Calculated properties

crystal  space group  functional  result
tetragonal BaV$_7$O$_9$  P4/mmm, tetragonal  r2SCAN+U  EFG V$_{zz}$ (Ba) 1.23 ×10²¹ V/m²; electric field gradient asymmetry η at the barium nucleus 0.00; magnitude of C$_Q$(Ba) 7.01 MHz; max. NQR freq. (Ba) 3.51 MHz
orthorhombic Y$_2$Ga  Pnma, orthorhombic  DFT-r2SCAN  EFG V$_{zz}$ (Ga) -1.35 ×10²¹ V/m²; electric field gradient asymmetry η at the gallium nucleus 0.18; magnitude of C$_Q$(Ga) 5.59 MHz; max. NQR freq. (Ga) 2.81 MHz
tetragonal YTa$_2$Al$_4$  I4/mmm, tetragonal  DFT-r2SCAN  EFG V$_{zz}$ (Y) 2.43 ×10²¹ V/m²; electric field gradient asymmetry η at the yttrium nucleus 0.00; EFG V$_{zz}$ (Ta) -25.2 ×10²¹ V/m²; electric field gradient asymmetry η at the tantalum nucleus 0.00; magnitude of C$_Q$(Ta) 1929 MHz; max. NQR freq. (Ta) 413 MHz
tetragonal TiPt$_9$Ga$_2$  P4/mmm, tetragonal  DFT-r2SCAN  EFG V$_{zz}$ (Ti) 0.32 ×10²¹ V/m²; electric field gradient asymmetry η at the titanium nucleus 0.00; magnitude of C$_Q$(Ti) 1.89 MHz; max. NQR freq. (Ti) 0.405 MHz; EFG V$_{zz}$ (Ga) 0.45 ×10²¹ V/m²; electric field gradient asymmetry η at the gallium nucleus 0.00
Ba2ZrTiS6  R-3m  DFT-r2SCAN  EFG V$_{zz}$ (Zr) -2.63 ×10²¹ V/m²; electric field gradient asymmetry η at the zirconium nucleus 0.00; magnitude of C$_Q$(Zr) 11.2 MHz; max. NQR freq. (Zr) 3.35 MHz
monoclinic BaSrSb$_2$As$_2$  Pm, monoclinic  r2SCAN+rVV10  EFG V$_{zz}$ (Ba) 1.54 ×10²¹ V/m²; electric field gradient asymmetry η at the barium nucleus 0.80; magnitude of C$_Q$(Ba) 8.81 MHz; max. NQR freq. (Ba) 4.85 MHz; EFG V$_{zz}$ (Sr) -0.62 ×10²¹ V/m²; electric field gradient asymmetry η at the strontium nucleus 0.97
tetragonal Zr$_4$FeAg  P4/mcc, tetragonal  DFT-r2SCAN  EFG V$_{zz}$ (Zr) 7.67 ×10²¹ V/m²; electric field gradient asymmetry η at the zirconium nucleus 0.33; magnitude of C$_Q$(Zr) 32.6 MHz; max. NQR freq. (Zr) 9.59 MHz; EFG V$_{zz}$ (Fe) -3.33 ×10²¹ V/m²; electric field gradient asymmetry η at the iron nucleus 0.00
Sr9Sb3N2  P-3m1  r2SCAN+rVV10  EFG V$_{zz}$ (N) 0.10 ×10²¹ V/m²; electric field gradient asymmetry η at the nitrogen nucleus 0.00; magnitude of C$_Q$(N) 0.048 MHz; max. NQR freq. (N) 0.036 MHz
RbLiSi2O5  P21  DFT-r2SCAN  EFG V$_{zz}$ (Rb) 4.68 ×10²¹ V/m²; electric field gradient asymmetry η at the rubidium nucleus 0.89; magnitude of C$_Q$(Rb) 15.1 MHz; max. NQR freq. (Rb) 8.50 MHz; EFG V$_{zz}$ (Li) 0.21 ×10²¹ V/m²; electric field gradient asymmetry η at the lithium nucleus 0.55
triclinic BaNiUS$_4$  P$\bar{1}$, triclinic  DFT-r2SCAN  EFG V$_{zz}$ (Ba) -8.81 ×10²¹ V/m²; electric field gradient asymmetry η at the barium nucleus 0.27; magnitude of C$_Q$(Ba) 50.3 MHz; max. NQR freq. (Ba) 25.5 MHz; EFG V$_{zz}$ (Ni) -5.59 ×10²¹ V/m²; electric field gradient asymmetry η at the nickel nucleus 0.68
triclinic C$_{14}$H$_{23}$NOSi  P$\bar{1}$, triclinic  r2SCAN+rVV10  EFG V$_{zz}$ (O) 17.0 ×10²¹ V/m²; electric field gradient asymmetry η at the oxygen nucleus 0.37; magnitude of C$_Q$(O) 10.5 MHz; max. NQR freq. (O) 3.07 MHz
orthorhombic Y$_2$FeB$_6$  Pbam, orthorhombic  DFT-r2SCAN  EFG V$_{zz}$ (Fe) 5.61 ×10²¹ V/m²; electric field gradient asymmetry η at the iron nucleus 0.66
monoclinic Sr$_2$NiPuO$_6$  P2$_1$/c, monoclinic  r2SCAN+U  EFG V$_{zz}$ (Sr) -4.03 ×10²¹ V/m²; electric field gradient asymmetry η at the strontium nucleus 0.67; magnitude of C$_Q$(Sr) 29.7 MHz; max. NQR freq. (Sr) 4.76 MHz; EFG V$_{zz}$ (Ni) 0.24 ×10²¹ V/m²; electric field gradient asymmetry η at the nickel nucleus 0.37
tetragonal CaCoN  P4$_2$/mmc, tetragonal  DFT-r2SCAN  EFG V$_{zz}$ (Ca) -2.57 ×10²¹ V/m²; electric field gradient asymmetry η at the calcium nucleus 0.00; magnitude of C$_Q$(Ca) 2.54 MHz; max. NQR freq. (Ca) 0.544 MHz; EFG V$_{zz}$ (Co) 1.08 ×10²¹ V/m²; electric field gradient asymmetry η at the cobalt nucleus 0.50
orthorhombic LiCoMnO$_4$  Imma, orthorhombic  r2SCAN+U  EFG V$_{zz}$ (Li) -0.035 ×10²¹ V/m²; electric field gradient asymmetry η at the lithium nucleus 0.30; magnitude of C$_Q$(Li) 0.034 MHz; max. NQR freq. (Li) 0.017 MHz; EFG V$_{zz}$ (Co) 1.93 ×10²¹ V/m²; electric field gradient asymmetry η at the cobalt nucleus 0.07
trigonal LiCaBiF$_6$  P$\bar{3}$1c, trigonal  DFT-r2SCAN  EFG V$_{zz}$ (F) 5.43 ×10²¹ V/m²; electric field gradient asymmetry η at the fluorine nucleus 0.41
orthorhombic FrLaZnSe$_3$  Cmcm, orthorhombic  r2SCAN+rVV10  EFG V$_{zz}$ (Fr) 9.85 ×10²¹ V/m²; electric field gradient asymmetry η at the francium nucleus 0.83; EFG V$_{zz}$ (La) 5.21 ×10²¹ V/m²; electric field gradient asymmetry η at the lanthanum nucleus 0.13; magnitude of C$_Q$(La) 25.9 MHz; max. NQR freq. (La) 5.55 MHz
trigonal KP$_2$TeO$_8$  P$\bar{3}$, trigonal  DFT-r2SCAN  EFG V$_{zz}$ (K) 2.55 ×10²¹ V/m²; electric field gradient asymmetry η at the potassium nucleus 0.00; magnitude of C$_Q$(K) 3.72 MHz; max. NQR freq. (K) 1.86 MHz; EFG V$_{zz}$ (P) -5.25 ×10²¹ V/m²; electric field gradient asymmetry η at the phosphorus nucleus 0.00
monoclinic NaSbP$_2$S$_6$  P2$_1$, monoclinic  DFT-r2SCAN  EFG V$_{zz}$ (Na) -0.46 ×10²¹ V/m²; electric field gradient asymmetry η at the sodium nucleus 0.20; magnitude of C$_Q$(Na) 1.15 MHz; max. NQR freq. (Na) 0.581 MHz; EFG V$_{zz}$ (Sb) -18.2 ×10²¹ V/m²; electric field gradient asymmetry η at the antimony nucleus 0.10
orthorhombic Y$_3$Mg$_2$Rh$_3$Zn  Amm2, orthorhombic  DFT-r2SCAN  EFG V$_{zz}$ (Mg) -0.74 ×10²¹ V/m²; electric field gradient asymmetry η at the magnesium nucleus 0.56; magnitude of C$_Q$(Mg) 3.55 MHz; max. NQR freq. (Mg) 1.01 MHz; EFG V$_{zz}$ (Zn) 2.69 ×10²¹ V/m²; electric field gradient asymmetry η at the zinc nucleus 0.23
C14H11NO  P-1  r2SCAN+rVV10  EFG V$_{zz}$ (O) -14.1 ×10²¹ V/m²; electric field gradient asymmetry η at the oxygen nucleus 0.44; magnitude of C$_Q$(O) 8.70 MHz; max. NQR freq. (O) 2.52 MHz; EFG V$_{zz}$ (N) -6.39 ×10²¹ V/m²; electric field gradient asymmetry η at the nitrogen nucleus 0.50
Na2TlScI6  R3  r2SCAN+rVV10  EFG V$_{zz}$ (Tl) 1.13 ×10²¹ V/m²; electric field gradient asymmetry η at the thallium nucleus 0.00; EFG V$_{zz}$ (Sc) -0.08 ×10²¹ V/m²; electric field gradient asymmetry η at the scandium nucleus 0.00; magnitude of C$_Q$(Sc) 0.425 MHz; max. NQR freq. (Sc) 0.091 MHz
cubic Ta$_6$MnIn  Pm$\bar{3}$, cubic  DFT-r2SCAN  EFG V$_{zz}$ (Ta) -16.3 ×10²¹ V/m²; electric field gradient asymmetry η at the tantalum nucleus 0.64; magnitude of C$_Q$(Ta) 1253 MHz; max. NQR freq. (Ta) 257 MHz; EFG V$_{zz}$ (Mn) 0.00 ×10²¹ V/m²; EFG V$_{zz}$ (In) 0.00 ×10²¹ V/m²
triclinic C$_{11}$H$_{13}$BrN$_2$O$_2$S$_2$  P$\bar{1}$, triclinic  r2SCAN+rVV10  EFG V$_{zz}$ (Br) 75.3 ×10²¹ V/m²; electric field gradient asymmetry η at the bromine nucleus 0.08; magnitude of C$_Q$(Br) 562 MHz; max. NQR freq. (Br) 281 MHz
SrY8  Fmmm  DFT-r2SCAN  EFG V$_{zz}$ (Sr) 1.64 ×10²¹ V/m²; electric field gradient asymmetry η at the strontium nucleus 0.26; magnitude of C$_Q$(Sr) 12.1 MHz; max. NQR freq. (Sr) 2.00 MHz
tetragonal Hf$_4$Co$_4$Si$_7$  I4/mmm, tetragonal  DFT-r2SCAN  EFG V$_{zz}$ (Co) -2.78 ×10²¹ V/m²; electric field gradient asymmetry η at the cobalt nucleus 0.83; magnitude of C$_Q$(Co) 28.2 MHz; max. NQR freq. (Co) 5.60 MHz
tetragonal Hf$_2$TiNbO  P4/mmm, tetragonal  DFT-r2SCAN  EFG V$_{zz}$ (O) -1.56 ×10²¹ V/m²; electric field gradient asymmetry η at the oxygen nucleus 0.00; magnitude of C$_Q$(O) 0.965 MHz; max. NQR freq. (O) 0.289 MHz
tetragonal Pd$_6$ZnSi  I4/mmm, tetragonal  DFT-r2SCAN  EFG V$_{zz}$ (Zn) -1.78 ×10²¹ V/m²; electric field gradient asymmetry η at the zinc nucleus 0.00; magnitude of C$_Q$(Zn) 5.25 MHz; max. NQR freq. (Zn) 1.57 MHz; EFG V$_{zz}$ (Si) -0.90 ×10²¹ V/m²; electric field gradient asymmetry η at the silicon nucleus 0.00
tetragonal CaMg$_4$Pd$_{15}$  P4/mmm, tetragonal  DFT-r2SCAN  EFG V$_{zz}$ (Ca) -0.10 ×10²¹ V/m²; electric field gradient asymmetry η at the calcium nucleus 0.00; magnitude of C$_Q$(Ca) 0.099 MHz; max. NQR freq. (Ca) 0.021 MHz
orthorhombic Rb$_2$Cu$_2$ZrTe$_4$  C222, orthorhombic  r2SCAN+rVV10  EFG V$_{zz}$ (Rb) -1.36 ×10²¹ V/m²; electric field gradient asymmetry η at the rubidium nucleus 0.06; magnitude of C$_Q$(Rb) 4.40 MHz; max. NQR freq. (Rb) 2.20 MHz; EFG V$_{zz}$ (Zr) 2.96 ×10²¹ V/m²; electric field gradient asymmetry η at the zirconium nucleus 0.01
monoclinic Pd$_5$Pt$_2$In$_2$  C2/m, monoclinic  DFT-r2SCAN  EFG V$_{zz}$ (In) -4.00 ×10²¹ V/m²; electric field gradient asymmetry η at the indium nucleus 0.37; magnitude of C$_Q$(In) 74.6 MHz; max. NQR freq. (In) 12.3 MHz
tetragonal Zn$_5$Al$_4$  I4/mmm, tetragonal  DFT-r2SCAN  EFG V$_{zz}$ (Al) -0.37 ×10²¹ V/m²; electric field gradient asymmetry η at the aluminum nucleus 0.01; magnitude of C$_Q$(Al) 1.33 MHz; max. NQR freq. (Al) 0.399 MHz